Calculated properties

Task: estimate the DFT (r2SCAN) result for orthorhombic CsCuZn2Se3 in P222_1, No. 17.
Answer: total magnetic moment 0.00 μB per formula unit

Q: What does r2SCAN+U give for trigonal CoGeTeO6 in P-31c, No. 163?
A: The total magnetic moment is 0.00 μB per formula unit.

Q: What does DFT (r2SCAN) give for LiBaPrTeO6 in F-43m (remark: doubtful; another spin order may be lower)?
A: The magnetic moment is 2.0 μB/formula unit.

Task: estimate the DFT (r2SCAN) result for tetragonal Ba2Eu2Cu2Ti2O11 in P4/mmm, No. 123.
Answer: total spin moment 0.00 μB per formula unit

Q: What does DFT (r2SCAN) give for orthorhombic Ti3AlN in Cmcm, No. 63?
A: The total magnetic moment per formula unit is 0.00 μB.

Q: What does r2SCAN+rVV10 give for tetragonal Ca4MgSe5 in I4/m, No. 87?
A: The magnetic moment is 0.00 μB/formula unit.

Task: estimate the DFT (r2SCAN) result for hexagonal YbHgSn in P-62m, No. 189.
Answer: net magnetic moment 0.00 μB per formula unit

Task: estimate the DFT (PBEsol) result for MgPtH in P4/mmm.
Answer: net magnetic moment 0.00 μB per formula unit

Task: estimate the DFT (r2SCAN) result for Ba3Zn in Pnma.
Answer: magnetic moment per formula unit 0.26 μB

Task: estimate the rev-vdW-DF2 result for rhombohedral Ba2CaCu2Si2 in R-3m, No. 166.
Answer: magnetic moment 0.00 μB/formula unit

Q: What does DFT (r2SCAN) give for orthorhombic La3SmNi4 in Pmm2, No. 25 (remark: 4f moments left out)?
A: The total spin moment is 0.00 μB per formula unit.

Q: What does PBEsol+SOC give for tetragonal TiCrN2 in P4/mmm, No. 123 (remark: other calculations of this phase find no net moment)?
A: The magnetic moment is 2.48 μB per formula unit.

Q: What does DFT (r2SCAN) give for monoclinic PdAgGa2 in C2/m, No. 12?
A: The net moment is 0.00 μB/formula unit.

Task: estimate the DFT (PBEsol) result for cubic LiMgPtAl in F-43m, No. 216.
Answer: magnetic moment 0.00 μB/formula unit

Task: estimate the DFT (r2SCAN) result for cubic RaScO3 in Pm-3m, No. 221.
Answer: total magnetic moment per formula unit 1.0 μB

Q: What does DFT (PBEsol) give for tetragonal MgV4Co5 in P4/mmm, No. 123 (remark: another spin order may be lower)?
A: The magnetic moment is 6.36 μB per formula unit.